Y5Si2As2 (space group No. 64) | r²SCAN | energy above the ground-state hull: 34 meV atom⁻¹ | energy of cohesion: 5.19 eV atom⁻¹ | total DOS at the Fermi energy: 0.71 per eV per atom | bare linear specific-heat coefficient γb: 14.94 mJ/(mol K²) | theoretical density: 5.09 g/cc
YLi2Rb3F9 (space group No. 164) | r²SCAN | energy above the ground-state hull: 63 meV atom⁻¹ | energy of cohesion: 4.35 eV atom⁻¹ | total DOS at the Fermi energy: 0.25 per eV per atom | bare linear specific-heat coefficient γb: 8.8 mJ/(mol K²) | theoretical density: 3.90 g/cc
AgAu2Al2 (space group P4/mbm) | r²SCAN | energy above the ground-state hull: 112 meV atom⁻¹ | energy of cohesion: 3.60 eV atom⁻¹ | total DOS at the Fermi energy: 0.28 per eV per atom | bare linear specific-heat coefficient γb: 3.25 mJ/(mol K²) | theoretical density: 10.89 g/cc | formation enthalpy with spin-orbit coupling: -0.242 eV atom⁻¹
Ir6FeCr (space group No. 123) | r²SCAN | energy above the ground-state hull: 23 meV atom⁻¹ | energy of cohesion: 6.52 eV atom⁻¹ | total DOS at the Fermi energy: 0.79 per eV per atom | bare linear specific-heat coefficient γb: 14.96 mJ/(mol K²) | theoretical density: 18.97 g/cc | formation enthalpy with spin-orbit coupling: -0.162 eV atom⁻¹
Sr3Al2Ge4 (space group C2/m) | r²SCAN | energy above the ground-state hull: 0.0 meV atom⁻¹ | energy of cohesion: 3.71 eV atom⁻¹ | total DOS at the Fermi energy: 0.019 per eV per atom | bare linear specific-heat coefficient γb: 0.36 mJ/(mol K²) | theoretical density: 4.56 g/cc
Mn24Ta5 (space group No. 217) | r²SCAN | energy above the ground-state hull: 57 meV atom⁻¹ | energy of cohesion: 4.03 eV atom⁻¹ | total DOS at the Fermi energy: 0.73 per eV per atom | bare linear specific-heat coefficient γb: 49.9 mJ/(mol K²) | theoretical density: 9.00 g/cc | formation enthalpy with spin-orbit coupling: 0.010 eV atom⁻¹
NpCeSbN2 (space group No. 107) | r²SCAN | energy above the ground-state hull: 2 meV atom⁻¹ | energy of cohesion: 5.54 eV atom⁻¹ | total DOS at the Fermi energy: 0.62 per eV per atom | bare linear specific-heat coefficient γb: 7.30 mJ/(mol K²) | theoretical density: 8.74 g/cc | formation enthalpy with spin-orbit coupling: -1.468 eV atom⁻¹
ZnRhNiV (space group No. 99) | r²SCAN | energy above the ground-state hull: 53 meV atom⁻¹ | energy of cohesion: 4.39 eV atom⁻¹ | total DOS at the Fermi energy: 0.70 per eV per atom | bare linear specific-heat coefficient γb: 6.60 mJ/(mol K²) | theoretical density: 9.04 g/cc